DFT results

We ran r²SCAN on NaMnO$_2$ in I$\bar{4}$2d and found that its cell volume V (16 atoms) is 191.0 Å³ and its volume per atom is 11.94 Å³.